r²SCAN+rVV10 predicts that rhombohedral La2SBr2 [No. 166] has a magnetic moment per formula unit of 0.00 μB. GGA-PBE predicts that tetragonal BaSrCu4B4O12 [No. 97] (remark: not the ground state; doubtful) has a magnetic moment per formula unit of 4.00 μB.